DFT results

compound, space group, method, remark, result
Ce₄C₂Br₅, #71, r²SCAN+rVV10, -, cell volume V (22 atoms) 576.2 Å³
NaF₂H, #166, revTPSS, -, "cell volume V (hexagonal axes, Z = 3) 145.2 Å³"
Ba₂MgS₃, #62, r²SCAN+rVV10, -, cell volume V (Z = 4) 656.9 Å³
La2Cr4Si3GeC2, I4mm, MACE-MPA-0 (machine-learned potential), -, cell volume V (24 atoms) 356.9 Å³
BaSrZrS2Te2, Cmcm, PET-OMat-S+D3(BJ) (machine-learned potential), -, cell volume V (28 atoms) 837.1 Å³; volume per atom 29.90 Å³
KTlGa₂Te₃, #10, r²SCAN+rVV10, -, cell volume V (Z = 4) 937.7 Å³
Y₄ZnGa₃, #44, DFT-r2SCAN, -, cell volume V (16 atoms) 381.1 Å³
Cs₂FeBr₆, #225, r²SCAN+rVV10, -, cell volume V 1156 Å³; number of formula units Z 4
ordered InI₀.₅Br₀.₅, #12, r²SCAN+D3(BJ), doubtful: it relaxed to a cell whose proportions differ from the given one's by over 8%, cell volume V (16 atoms) 632.2 Å³
CaNiN₂, #6, DFT-r2SCAN, -, cell volume V 178.6 Å³; number of formula units Z 3
Tl2Sn2Se3, C2/m, r²SCAN+rVV10, -, cell volume V (Z = 2) 406.0 Å³
KAgCrBr₆, #149, r²SCAN+U+rVV10, -, cell volume V (Z = 1) 277.7 Å³